Simulation summary

- Pd₅Ga₃ (Pbam, no. 55), compare: mixture: PBEsol against the same mixture relaxed again formation energy with respect to competing phases (PBEsol) 9 meV/atom